CaB2S4 (space group Cc); r²SCAN; energy of formation -1.01 eV per atom